{"formula": "LiZnGaSe3 (lithium zinc gallium selenide)", "sg": "Cm", "xc": "r2SCAN+rVV10", "ionisation energy of a hydrogen-like donor [meV]": 41.4, "effective Bohr radius of a hydrogenic donor [Å]": 20.3, "effective static dielectric constant seen by a point charge": 8.6}
{"formula": "Tl2MnIn2Cl6", "sg": "C2/m", "xc": "r2SCAN+U+rVV10 shifted to the HSE06 gap", "refractive index at 589 nm at 46° to the c axis": 2.13, "refractive index for 589 nm light polarised at an angle of 31° to the a-axis": 2.17, "nb(589 nm)": 2.30}
{"formula": "Th4Ge3N2", "sg": "C2/m", "xc": "r²SCAN", "6d orbital population per Th atom (occupied states)": 2.2, "barycentre of the filled part of the Th 6d band referenced to the Fermi energy [eV]": -2.75, "5f orbital population per Th atom (occupied states)": 0.5, "barycentre of the filled part of the Th 5f band referenced to the Fermi energy [eV]": -2.08, "4s orbital population per Ge atom (occupied states)": 1.4, "barycentre of the filled part of the Ge 4s band referenced to the Fermi energy [eV]": -7.95}
{"formula": "Mg6Ti9N16 (magnesium titanium nitride)", "sg": "P2/m", "xc": "r²SCAN", "net magnetic moment μ [μ_B/atom]": 0.00}
{"formula": "RbCdPuBr6 (rubidium cadmium plutonium bromide)", "sg": "P-31c", "xc": "r2SCAN+U", "4p orbital population per Rb atom (occupied states)": 6.0, "normalized first moment of the occupied Rb 4p projected density of states about the VBM [eV]": -9.94, "4d orbital population per Cd atom (occupied states)": 10, "normalized first moment of the occupied Cd 4d projected density of states about the VBM [eV]": -7.72, "6d orbital population per Pu atom (occupied states)": 1.8, "5f orbital population per Pu atom (occupied states)": 5.2}
{"formula": "Ba2OS", "sg": "Pmn2_1", "case": "at 300 kelvin", "xc": "r2SCAN+rVV10", "frequency at 50% cumulative lattice thermal conductivity [cm-1]": 47, "frequency at 90% cumulative lattice thermal conductivity [cm-1]": 101}
{"formula": "Mg2CdZnS4 (magnesium cadmium zinc sulfide)", "sg": "I-42m", "case": "neutral Mg vacancy (V_{Mg}), Mg-rich conditions", "xc": "r²SCAN", "change in total magnetic moment [μB]": 0.0}
{"formula": "Hf3Ir4Si4 (hafnium iridium silicide)", "sg": "Immm", "xc": "GGA-PBEsol", "enthalpy of formation [eV atom⁻¹]": -1.01}
{"formula": "Ti-Cu compound Ti3Cu", "sg": "Pm-3n", "xc": "HSE06", "computed energy gap [eV]": 0.00}
{"formula": "VMn3In2C2", "sg": "P3m1", "xc": "r²SCAN", "lowest Γ-point phonon frequency excluding acoustic modes (imaginary reported as negative) [cm-1]": 65.17}
{"formula": "RbK3U2Te6 (rubidium potassium uranium telluride)", "sg": "C2/m", "xc": "r2SCAN+rVV10", "U magnetic moment [μB]": 2.25}
{"formula": "CsRbNa2I4", "sg": "P2/m", "xc": "r2SCAN shifted to the HSE06 gap + SOC", "nb(589 nm)": 1.82, "refractive index along the a axis at 589 nm": 1.82, "refractive index at 589 nm normal to the ab plane": 1.84}
{"formula": "Co2O3H3Br", "sg": "C2/m", "xc": "r2SCAN+U", "maximum phonon wavenumber [cm-1]": 3723, "highest longitudinal-optic mode frequency at the Brillouin zone centre [cm-1]": 3723, "mean vibrational frequency [cm-1]": 751, "Debye temperature θD from the average phonon frequency [K]": 1441, "widest phononic band gap [cm-1]": 2804, "zero-point vibrational energy (ZPVE) [meV atom⁻¹]": 139.7}
{"formula": "Ba-Fe-In compound BaFe2In9", "sg": "P6/mmm", "xc": "r²SCAN", "d(log moment)/d(log volume)": 1.52, "K [GPa]": 47.8}
{"formula": "BaCu9Ge4 (barium copper germanide)", "sg": "I4/mcm", "xc": "r²SCAN", "Drude plasma frequency [eV]": 3.27, "rms Fermi velocity ⟨v_F²⟩^(1/2) [×10⁵ m/s]": 5.84, "ρλ [×10⁻¹⁶ Ω m²]": 28.0, "lowest plasma frequency ωp [eV]": 2.99, "plasma frequency along the direction where it is highest [eV]": 3.39, "product of bulk resistivity and mean free path (ρ0λ) along the optimal axis [×10⁻¹⁶ Ω m²]": 25.2}
{"formula": "W2MoCl6", "sg": "Cmce", "case": "(311) surface", "xc": "r2SCAN+rVV10", "surface energy [J/m²]": 0.23}